{"compound": "Cs2IrBr6", "space_group": "Fm-3m", "method": "DFT-HSE06", "sizes of the largest moments within atomic spheres (Ir) [μB]": 0.65}